Calculated properties

Formula & Symmetry & System & Functional & Density of states within about 0.2 eV of the Fermi energy [states/eV per atom] \\
\hline
Zr$_4$MoN$_4$ & #87 & +0.75% biaxial strain in the (001) plane & DFT (LDA) & 0.262 \\